DFT results

Crystal  Symmetry  Case  lab value  Theory  Remark  Result
CuNiFeF6  P42nm  -  -  r2SCAN+U shifted to the HSE06 gap  -  theoretical E_onset − Eg 0.01 eV; lowest photon energy with direct absorption coefficient α_dir ≥ 10 μm⁻¹ 1.29 eV; direct absorption coefficient at 589 nm 1.5 per μm
MgCr₂HfS₆  R3  -  -  r2SCAN + spin-orbit coupling  -  m_orb(Hf) for M ∥ c -0.003 Bohr magnetons; Hf orbital moment for magnetization along the a axis -0.003 Bohr magnetons
MgRh₂ZnGa₂  P3̄m1  -  -  r2SCAN  metallic, and in good metals electrons carry most of the heat  electronic thermal conductivity LσT at 300 K (Wiedemann–Franz) 38 W/m·K; Pugh's ratio B/G 3.43; longitudinal acoustic velocity 4.76 km/s; speed of sound (transverse waves) 2.18 km/s; average speed of sound 2.46 km/s; Debye temperature θD 301 K; minimum lattice thermal conductivity 0.86 W/m·K
ScPd2Al  P4/mmm  -  -  r2SCAN  -  spectral reflectance R(λ) at 450 nm 34 %; spectral reflectance R(λ) at 550 nm 42 %; spectral reflectance R(λ) at 633 nm 59 %; spectral reflectance R(λ) at 650 nm 62 %
La₃Cu₂Zn₂As₄  P3̄m1  -  -  r2SCAN  -  average volume of lanthanum atoms by Bader partitioning 23.0 Å³; average volume of copper atoms by Bader partitioning 16.8 Å³; average volume of zinc atoms by Bader partitioning 15.1 Å³; average volume of arsenic atoms by Bader partitioning 26.2 Å³
Zr₂Au₄Mg₃  P3̄m1  -  -  r2SCAN  -  density of states within about 0.2 eV of the Fermi energy 0.455 states/eV per atom
2H β-GaSe  -  Se vacancy defect, growth conditions most conducive to defect formation  -  r2SCAN+rVV10 with HSE06 band edges  -  ΔHf (EF = E_VBM + Eg/2) 1.73 eV
wurtzite ZnTe  -  biaxial ε∥ = +2.4%, (0001) plane  unstrained ZnTe (wurtzite, P63mc): a = 4.31, c = 7.09 Å (298 K); unstrained ZnTe (zincblende, F-43m): density 5.636 g/cm³  r2SCAN  -  lattice constant a 4.416 Å; unit-cell edge length c 7.016 Å; crystal density 5.407 g cm⁻³; ⟨dNN⟩ 2.658 Å; shortest Zn–neighbor distance in the first coordination shell 2.658 Å; maximum distance from Zn to its first-shell neighbors 2.688 Å
RhPd2  P4/nmm  -  -  r2SCAN  the magnetic order is undecided  net spin moment 0.27 μB per atom
NbRh  P4/mmm  -  -  LDA  -  lowest optical phonon frequency at Γ (imaginary shown as negative) 161.7 cm⁻¹
Cu2SiTe3  Cc  Cu on Si's site  -  r2SCAN+rVV10 with HSE06 band edges  further charges may be stable  unpaired electron count at charge -1 2; unpaired electron count at charge -2 1; unpaired electron count at charge -3 0.00
C₅H₅NICl  P2₁/m  -  -  r2SCAN+rVV10  -  mh* (14° from a) 3.8 m_e; m*h,b 7.3 m_e; hole effective mass at 14° from the normal to the ab plane 19 m_e
amorphous Zn₂₆.₅Ge₁₂.₈In₃.₄O₅₇.₃  -  -  -  r2SCAN+rVV10  a learned potential made the glass  optical relative permittivity ε_opt 3.75; εs 11.9
HgCdTe₂  P4̄m2  Te antisite on the Hg site, growth conditions most conducive to defect formation  -  r2SCAN+rVV10 with HSE06 band edges  further charges may be stable  charge-state +2 formation energy (EF at the VB maximum) 0.99 eV; charge-state +1 formation energy (EF at the VB maximum) 1.09 eV; charge-state 0 formation energy (EF at the VB maximum) 1.39 eV
La₃Al₂  Immm  -  -  r2SCAN  -  absorption cross section per unit volume of a small sphere in water from 400 to 700 nm 16 μm²/μm³; absorption cross section per unit volume of a small sphere in water from 700 to 1350 nm 4.5 μm²/μm³
BiCmO₃  C2/m  -  -  r2SCAN shifted to the HSE06 gap  -  principal refractive index at 589 nm (13° from a) 2.34; principal refractive index at 589 nm (axis inclined 15° to c) 2.38; refractive index for 589 nm light polarised parallel to the b-axis 2.41
RbNaAgBi  P2₁/m  -  -  r2SCAN+rVV10 shifted to the HSE06 gap  -  principal refractive index at 589 nm (19° from a) 3.50; refractive index for 589 nm light polarised parallel to the b-axis 4.09; principal refractive index at 589 nm (axis inclined 35° to c) 5.13
La₄Ni₃Pt₃Mn₂Si₈  C2  -  -  HSE06  -  average volume per atom 17.5 Å^3/atom
M'-YTaO₄  P2/c  biaxial ε∥ = -2%, (100) plane  -  PBEsol  -  static k value 16.1
Pd4Au3Ga  I4/mmm  -  -  r2SCAN  -  compression modulus 167 GPa
K2NiF4-type Sr₂RuO₄  -  -  -  r2SCAN  -  shortest Ru–O distance 1.95 Å; shortest Sr–O distance 2.44 Å
Nb2CrMn  P4/mmm  -  -  r2SCAN  -  (ρλ)_max (worst transport axis) 9.43 ×10⁻¹⁶ Ω m²; current spin polarization -13 %
RbNiSbF₆  P3  -  -  r2SCAN+U shifted to the HSE06 gap  -  ordinary refractive index at 589 nm 1.60; refractive index nc at 589 nm 1.53
amorphous TeO2  -  C on O's site, mean over sites  -  HSE06  this method missed its lab check; a learned potential made the glass; only 1 of 6 sites gave a value  vertical charge transition level above the VBM, charge +1 to +2 0.54 eV; +1 → +2 charge transition level below the conduction band bottom, atoms fixed in the relaxed structure of charge state +1 3.46 eV; vertical charge transition level above the VBM, charge +1 to 0 2.91 eV; +1 → 0 charge transition level below the conduction band bottom, atoms fixed in the relaxed structure of charge state +1 1.09 eV
hexagonal GeSb₄Te₇  P3̄m1  -  -  HSE06 + spin-orbit coupling  -  relaxation-time-normalized electrical conductivity of the undoped crystal parallel to the a axis at 300 K 0.11 ×10¹⁸ per Ω m s; relaxation-time-normalized electrical conductivity of the undoped crystal parallel to the a axis at 600 K 0.80 ×10¹⁸ per Ω m s; relaxation-time-normalized electrical conductivity of the undoped crystal parallel to the a axis at 900 K 2.3 ×10¹⁸ per Ω m s
Heusler Co2MnGa  Fm-3m  Au substituting for Ga, 1 in 8  -  r2SCAN  -  lattice constant a 5.726 Å; ⟨dNN⟩ (dopant site, 8-fold coordination) 2.525 Å; per-atom volume change ΔV/V0 2.585 %
Y₂H₂S  P3̄m1  -  -  r2SCAN  -  interband contribution to ε2 at 3 eV 4.7; interband contribution to ε2 at 5 eV 3.6
LiInSi  F4̄3m  -  -  r2SCAN+rVV10  -  crystal density 4.12 g cm⁻³; E_hull (compound itself excluded from the hull) 180 meV/atom; cohesive energy 3.09 eV per atom
YGe3N3  C2221  -  -  r2SCAN  -  formation energy from the elements -0.48 eV per atom
(110)-oriented Mn₃Co surface  Fm3̄m  4.0 Å thick  -  PBEsol  doubtful  E_surf 2.54 J/m^2
BiSn₄S₅  I4  -  -  r2SCAN+rVV10  elastically unstable  stiffness matrix element C16 -23.3 GPa
amorphous HfAl2O5  -  I on O's site, mean over sites  -  HSE06  this method missed its lab check; a learned potential made the glass; only 1 of 6 sites gave a value  vertical charge transition level above the VBM, charge +1 to 0 5.40 eV; +1 → 0 charge transition level below the conduction band bottom, atoms fixed in the relaxed structure of charge state +1 0.11 eV